dicalcium cuprate (Ca2CuO3) (space group Immm), (100) in-plane biaxial strain of +2% by PBEsol → lowest ω_opt(Γ) (< 0 if imaginary) 155.3 cm^-1
sodium nitrite (NaNO2) (space group Imm2), under 5 GPa pressure by PET-OMat-S (machine-learned potential) → lowest ω_opt(Γ) (< 0 if imaginary) 157.4 cm^-1
Ca4Ag3AuP4 (space group Imm2) by r2SCAN → lowest ω_opt(Γ) (< 0 if imaginary) 54.12 cm^-1
A15 V3Ir (space group Pm-3n), +1.5% shear strain between [001] and [110] by PET-OMat-S (machine-learned potential) → lowest ω_opt(Γ) (< 0 if imaginary) 130.2 cm^-1
FeInB2O6 (space group R-3) by PBEsol (remark: not the ground state) → lowest ω_opt(Γ) (< 0 if imaginary) 169.7 cm^-1
Co2SbAsSe2 (space group P21), at the lattice parameters of Co2SbAsS2 by PET-MAD-S 1.6 (machine-learned potential) → lowest ω_opt(Γ) (< 0 if imaginary) 116.4 cm^-1
Ca2Al2Se5 (space group P-3m1) by SevenNet-l3i5+D3(BJ) (machine-learned potential) → lowest ω_opt(Γ) (< 0 if imaginary) 40.94 cm^-1
LuFCl2 (space group C2/c) by PBEsol → lowest ω_opt(Γ) (< 0 if imaginary) 81.63 cm^-1, mean clamped-ion dielectric constant 3.663, long-wavelength refractive index n∞ averaged over polarisation directions 1.914
Ti2Si3C5 (space group P3m1) by r2SCAN → lowest ω_opt(Γ) (< 0 if imaginary) 80.83 cm^-1
YLaLi2Se4 (space group P2/m) by PBEsol → lowest ω_opt(Γ) (< 0 if imaginary) 48.93 cm^-1, mean clamped-ion dielectric constant 7.120, long-wavelength refractive index n∞ averaged over polarisation directions 2.668
AlGa2N2P (space group P3m1) by r2SCAN → lowest ω_opt(Γ) (< 0 if imaginary) 95.52 cm^-1
SnPt7 (space group Fm-3m) by GFN1-xTB (tight binding) → lowest ω_opt(Γ) (< 0 if imaginary) 66.77 cm^-1
ordered Zn0.5Hg0.5Te (space group P3m1), (11-20) in-plane biaxial strain of +3% by r2SCAN → lowest ω_opt(Γ) (< 0 if imaginary) 19.82 cm^-1
Ta5V3 (space group P4/mmm) by PBEsol → lowest ω_opt(Γ) (< 0 if imaginary) 36.73 cm^-1, phonon-limited basal-plane resistivity at 300 K 21.72 μΩ·cm, phonon contribution to the c-axis resistivity at 300 K 32.76 μΩ·cm, electron-phonon coupling strength λ 1.126, electron mean free path λ (300 K) 2.058 nm
Ga3Al2P2Sb3 (space group R3m), +1% biaxial strain in the (0001) plane by PET-OMAD-S (machine-learned potential) → lowest ω_opt(Γ) (< 0 if imaginary) 34.18 cm^-1
ordered PtTa0.75Nb0.25 (space group I4/mmm), at the lattice parameters of Pt4NbV3 by PBEsol → lowest ω_opt(Γ) (< 0 if imaginary) 99.82 cm^-1